Calculated properties

orthorhombic VIr intermetallic in Cmmm, no. 65 | r2SCAN meta-GGA (remark: The state that began with all its spins parallel has lost its moments, and lies 6.6 meV per spin above this order in r2SCAN, which is far less than parallel spins do in the model. So its spins don't follow the model, and none of these values can be relied on) | Néel temperature TN 80 K | mean-field ordering temperature 149 K | Weiss temperature θW -120 K | energy span of the magnon dispersion 270 meV | maximum magnon velocity 72 km/s